Simulation summary

rhombohedral PbVO2 in R-3m; PBEsol; cell volume (hexagonal axes) 170.6 Å³; number of formula units Z 3
tetragonal W3S2 in I4/mmm; optB88-vdW; cell volume V 168.4 Å³; number of formula units Z 2
orthorhombic magnesium tetraboride in Pnma; LAK; unit cell volume (Z = 4) 178.2 Å³
orthorhombic WBiCsO6 in Imma; r²SCAN+U; conventional cell volume (Z = 4) 589.7 Å³
Nb2SSeTe2 in P3m1; r²SCAN+rVV10; volume of the unit cell 291.6 Å³; number of atoms in the cell 12
As2Sb2SeTe5 in Pm; PET-OMat-S+D3(BJ) (machine-learned potential); unit cell volume 284.1 Å³; number of formula units Z 1
orthorhombic W2TiO7 in Imm2; r²SCAN+U+rVV10; conventional cell volume 255.6 Å³; number of atoms in the cell 20
tetragonal GeSb2S4 in I-4m2; r2SCAN; volume of the conventional unit cell (Z = 2) 322.0 Å³
GeSi5 in Imm2; PBEsol; unit-cell volume (Z = 2) 245.4 Å³
monoclinic Cu3KS2 in C2/m; AM05; unit cell volume 417.4 Å³; number of formula units Z 4
monoclinic Y2InSc5N8 in Pm; PBEsol; cell volume V 194.3 Å³; number of formula units Z 1
tetragonal Th2YS4 in P4/mmm; r2SCAN; conventional cell volume 177.4 Å³; number of atoms in the cell 7
tetragonal AlZn8 in I4/mmm; r2SCAN; volume of the unit cell (18 atoms) 262.2 Å³; volume per atom 14.56 Å³
ScAlPAs in I41md; TM; unit cell volume (Z = 4) 292.6 Å³; volume per atom 18.28 Å³
rhombohedral InAl in R-3m; PBEsol; conventional cell volume (hexagonal axes) 127.1 Å³; number of formula units Z 3
tetragonal GaFe5Ta2B2 in P4/mbm; r2SCAN; unit cell volume 221.0 Å³; number of formula units Z 2
grossular garnet Al2Ca3Si3O12; RPBE; conventional cell volume (Z = 8) 1762 Å³; volume per atom 11.01 Å³
BP in P42/mnm; HSE06; unit-cell volume 97.82 Å³; number of formula units Z 4
orthorhombic Hg3Pb2S4Se in Imm2; PBEsol; unit cell volume (20 atoms) 590.7 Å³; volume per atom 29.54 Å³
tetragonal Ga3N2As in I-4m2; PET-OMAD-S (machine-learned potential); volume of the unit cell 174.5 Å³; number of formula units Z 2
triclinic PdSiS4 in P-1; HSE06+D3(BJ); volume of the unit cell (Z = 1) 104.9 Å³
tetragonal Au4HfMg3 in P4/mmm; SCAN; volume of the unit cell 138.6 Å³; number of formula units Z 1
tetragonal Cd2SeTe in P-4m2; Stillinger-Weber (force field); conventional cell volume (4 atoms) 122.9 Å³; volume per atom 30.73 Å³
orthorhombic CrNd2N2S in Pmmn; r2SCAN; volume of the conventional unit cell (Z = 2) 201.5 Å³
tetragonal Al2InAuBa in I4mm; r2SCAN; cell volume 245.1 Å³; number of atoms in the cell 10
triclinic CdZn3As4P4 in P1; HSE06; unit cell volume 252.7 Å³; number of formula units Z 1; volume per atom 21.06 Å³
orthorhombic ZnCuCe in Imm2; PBE; unit cell volume 235.9 Å³; number of formula units Z 4
trigonal Al2BP2As in P3m1; r2SCAN; cell volume V (Z = 1) 109.9 Å³; volume per atom 18.32 Å³
SnSiC2 in R3m; PBE; unit-cell volume (hexagonal axes) 160.3 Å³; number of formula units Z 3; volume per atom 13.36 Å³
Cu5O2(PO4)2 in P-1; HSE06; unit cell volume 200.6 Å³; number of formula units Z 1; volume per atom 11.80 Å³
trigonal UGaTlCl6 in P-31c; r²SCAN+U; conventional cell volume 618.7 Å³; number of atoms in the cell 18
tetragonal ZnCdGe2N4 in I-4; r2SCAN; volume of the conventional unit cell 196.2 Å³; number of atoms in the cell 16